Calculations on Zn2WO4 in C2/c with r2SCAN+U shifted to the HSE06 gap yield a static index of refraction (electronic only) of 2.50, an ε$_{inf}$ of 6.26, a n(589 nm) of 3.11, a birefringence in the long-wavelength limit of 0.225, a birefringence value (Δn) at λ = 589 nm of 0.589 and an absorption threshold for vertical transitions at α = 1 μm⁻¹ of 1.91 eV.

With r2SCAN shifted to the HSE06 gap, we obtain for Ag$_{3}$(AsO$_{4}$)$_{2}$ in P2$_{1}$/c a static index of refraction (electronic only) of 2.56, an ε$_{inf}$ of 6.57, a n(589 nm) of 3.65, a birefringence in the long-wavelength limit of 0.400, a birefringence value (Δn) at λ = 589 nm of 0.596 and an absorption threshold for vertical transitions at α = 1 μm⁻¹ of 1.82 eV.

With r2SCAN shifted to the HSE06 gap, we obtain for Ca$_{3}$ThPu$_{2}$N$_{6}$ (calcium thorium plutonium nitride) in C2/m a static index of refraction (electronic only) of 2.94, an ε$_{inf}$ of 8.63, a n(589 nm) of 2.74, a birefringence in the long-wavelength limit of 0.662, a birefringence value (Δn) at λ = 589 nm of 0.875 and an absorption threshold for vertical transitions at α = 1 μm⁻¹ of 1.32 eV.

Calculations on C6H12Br2N4NiO2 in P21/c with r2SCAN+rVV10 shifted to the HSE06 gap yield a static index of refraction (electronic only) of 1.66, an ε$_{inf}$ of 2.77, a n(589 nm) of 1.69, a birefringence in the long-wavelength limit of 0.059, a birefringence value (Δn) at λ = 589 nm of 0.063 and a ν$_{d}$ of 45.

With r2SCAN+rVV10 shifted to the HSE06 gap, we obtain for RbPaOBr$_{4}$ in C2/m a static index of refraction (electronic only) of 1.88, an ε$_{inf}$ of 3.53, a n(589 nm) of 1.93, a birefringence in the long-wavelength limit of 0.127, a birefringence value (Δn) at λ = 589 nm of 0.154 and a ν$_{d}$ of 22.

With r2SCAN+U shifted to the HSE06 gap, we obtain for Mg$_{2}$V$_{3}$O$_{8}$ (magnesium vanadium oxide) in C2/m a static index of refraction (electronic only) of 2.20, an ε$_{inf}$ of 4.83, a n(589 nm) of 2.32, a birefringence in the long-wavelength limit of 0.344, a birefringence value (Δn) at λ = 589 nm of 0.437 and an absorption threshold for vertical transitions at α = 1 μm⁻¹ of 2.80 eV.

With r2SCAN shifted to the HSE06 gap + spin-orbit coupling, we obtain for ordered Cd$_{0.5}$Zn$_{0.5}$Te in P$\bar{4}$m2 a static index of refraction (electronic only) of 2.72, an ε$_{inf}$ of 7.38, a n(589 nm) of 3.03, a birefringence in the long-wavelength limit of 0.011, a birefringence value (Δn) at λ = 589 nm of 0.028 and an absorption threshold for vertical transitions at α = 1 μm⁻¹ of 1.66 eV.

Calculations on Rb$_{2}$KCoF$_{6}$ (rubidium potassium cobalt fluoride) in C2/m with r2SCAN+U shifted to the HSE06 gap yield a static index of refraction (electronic only) of 1.48, an ε$_{inf}$ of 2.18, a n(589 nm) of 1.49, a birefringence in the long-wavelength limit of 0.015, a birefringence value (Δn) at λ = 589 nm of 0.017 and a ν$_{d}$ of 48.

Calculations on C$_{10}$H$_{9}$ClN$_{2}$O$_{4}$ in P2$_{1}$ with r2SCAN+rVV10 shifted to the HSE06 gap yield a static index of refraction (electronic only) of 1.76, an ε$_{inf}$ of 3.11, a n(589 nm) of 1.82, a birefringence in the long-wavelength limit of 0.304, a birefringence value (Δn) at λ = 589 nm of 0.370 and a ν$_{d}$ of 18.

Calculations on tungsten bronze Ba$_{3}$ZrNb$_{4}$O$_{15}$ in P4bm with r2SCAN shifted to the HSE06 gap yield a static index of refraction (electronic only) of 2.14, an ε$_{inf}$ of 4.60, a n(589 nm) of 2.21, a birefringence in the long-wavelength limit of 0.008, a birefringence value (Δn) at λ = 589 nm of 0.014 and a ν$_{d}$ of 25.

Calculations on SnSe$_{2}$ (tin selenide) in Ibam with r2SCAN+rVV10 shifted to the HSE06 gap yield a static index of refraction (electronic only) of 2.48, an ε$_{inf}$ of 6.16, a n(589 nm) of 2.71, a birefringence in the long-wavelength limit of 0.296, a birefringence value (Δn) at λ = 589 nm of 0.292 and an absorption threshold for vertical transitions at α = 1 μm⁻¹ of 2.64 eV. In experiments on SnSe2 (CdI2 type, P-3m1), the size of the birefringence is 0.38 (single crystal, at 1000 nm). In experiments on SnSe2 (P-3m1), the refractive index is 3.26 (at 589 nm, middle principal value) and the electronic permittivity is 10.7 (in the basal plane, infrared reflectivity).

Calculations on KCr$_{2}$SnO$_{8}$ (potassium chromium tin oxide) in P1 with r2SCAN+U shifted to the HSE06 gap yield a static index of refraction (electronic only) of 2.10, an ε$_{inf}$ of 4.39, a n(589 nm) of 2.25, a birefringence in the long-wavelength limit of 0.171, a birefringence value (Δn) at λ = 589 nm of 1.516 and an absorption threshold for vertical transitions at α = 1 μm⁻¹ of 1.87 eV.

With r2SCAN+U+rVV10 shifted to the HSE06 gap, we obtain for CsCuFe$_{2}$Br$_{8}$ (cesium copper iron bromide) in C2/m a static index of refraction (electronic only) of 2.12, an ε$_{inf}$ of 4.49, a n(589 nm) of 2.72, a birefringence in the long-wavelength limit of 0.169, a birefringence value (Δn) at λ = 589 nm of 0.883 and an absorption threshold for vertical transitions at α = 1 μm⁻¹ of 1.85 eV.

With r2SCAN+rVV10 shifted to the HSE06 gap, we obtain for TlUCl$_{6}$ (thallium uranium chloride) in C2/m a static index of refraction (electronic only) of 1.89, an ε$_{inf}$ of 3.58, a n(589 nm) of 1.94, a birefringence in the long-wavelength limit of 0.024, a birefringence value (Δn) at λ = 589 nm of 0.026 and a ν$_{d}$ of 25.

With r2SCAN shifted to the HSE06 gap, we obtain for SrCuPaS$_{4}$ (strontium copper protactinium sulfide) in P2$_{1}$/m a static index of refraction (electronic only) of 3.00, an ε$_{inf}$ of 9.00, a n(589 nm) of 3.10, a birefringence in the long-wavelength limit of 0.430, a birefringence value (Δn) at λ = 589 nm of 0.476 and an absorption threshold for vertical transitions at α = 1 μm⁻¹ of 1.39 eV.

With r2SCAN+rVV10 shifted to the HSE06 gap, we obtain for Cs3Sb2I9 in P63/mmc a static index of refraction (electronic only) of 2.31, an ε$_{inf}$ of 5.33, a n(589 nm) of 2.57, a birefringence in the long-wavelength limit of 0.018, a birefringence value (Δn) at λ = 589 nm of 0.019 and an absorption threshold for vertical transitions at α = 1 μm⁻¹ of 2.46 eV.